Calculated properties

formula & symmetry & case & functional & remark & result \\
\hline
P-6m2 NbN(10-10) on P42/mnm CoF2(110) & - & - & r²SCAN+rVV10 & this method failed a lab check: work of separation & work of separation 1.14 J m⁻² \\
LiCa$_{2}$CuH$_{6}$ & Fm$\bar{3}$m, No. 225 & - & r2SCAN & - & mean net atomic charge of Li from Bader analysis 0.84 e; mean net atomic charge of Ca from Bader analysis 1.45 e; mean net atomic charge of Cu from Bader analysis 0.28 e; mean net atomic charge of H from Bader analysis -0.67 e \\
TiFeRhAl & F-43m & - & HSE06 with spin–orbit coupling & - & σ/τ (undoped, 900 K) 0.0096 ×10¹⁸ per Ω m s \\
Zr$_{2}$Sn$_{4}$Ta$_{2}$O$_{13}$ & P1, No. 1 & - & r2SCAN & - & magnetic moment 0.00 Bohr magnetons per atom \\
AlBAs$_{2}$ & P$\bar{4}$m2, No. 115 & +0.5% equibiaxial strain in (001) & r2SCAN & - & lowest zone-centre optic mode frequency (negative when imaginary) 132.8 1/cm; average κ$_{L}$ at room temperature 82.49 W/mK; lattice contribution to the thermal conductivity normal to the c axis at room temperature 86.75 W/mK; c-axis lattice thermal conductivity at room temperature 73.96 W/mK; κ$_{l}$,avg (300 K, no isotope scattering) 83.66 W/mK \\
InPAs (As content 62.2%) & F$\bar{4}$3m, No. 216 & random substitutional alloy & HSE06 & - & calculated energy band gap 0.78 eV \\
K$_{6}$InTe$_{4}$Cl & P6$_{3}$mc, No. 186 & - & r²SCAN+rVV10 & - & modulus of elasticity in shear 10.0 GPa; Young's modulus E 24.9 GPa; Poisson's coefficient ν 0.25; density ρ 3.39 g/cc; bulk modulus (K) 15.3 GPa; universal elastic anisotropy index 0.50 \\
CdTiNb$_{2}$O$_{8}$ & P2, No. 3 & - & the study of doping limits (r²SCAN, against HSE06's band edges) & - & p-type doping limit above the VBM 2.31 eV \\
Y$_{8}$PSe$_{4}$S$_{3}$ & R$\bar{3}$m, No. 166 & neutral Vac$_\text{S}$ defect, 32-atom supercell, referenced to the pure elements & PET-OMat-S (machine-learned potential) & - & formation energy 4.37 eV \\
ScRu$_{6}$Ga$_{5}$ & Cmmm, No. 65 & - & r2SCAN & - & calculated energy band gap 0.00 eV \\
Y2Sc2Ge2O & I4/mmm & - & r2SCAN & - & bulk modulus K 100 GPa \\
MgCoRu$_{2}$C & P4/mmm, No. 123 & - & r2SCAN & - & absolute value of the nuclear quadrupole coupling constant of cobalt 21.3 MHz; highest-frequency Co NQR line 4.56 MHz; EFG V$_{zz}$ (Ru) 9.81 ×10²¹ V/m²; (V$_{xx}$ − V$_{yy}$)/V$_{zz}$ at the Ru site 0.74; absolute value of the nuclear quadrupole coupling constant of ruthenium 109 MHz; highest-frequency Ru NQR line 30.1 MHz \\